Computed values

Formula	Space group	Method	Current-weighted electron mean free path at room temperature [nm]	Current spin polarization (majority spin positive) [%]
tetragonal GaFe6Ge	P4/mmm	PBEsol	26	40
TaMn2B4	Immm	PBEsol	14	40